Simulation summary

Task: estimate the r²SCAN+rVV10 result for triclinic C12H13CuN3O8 in P-1.
Answer: electron effective mass along [100] 19 m₀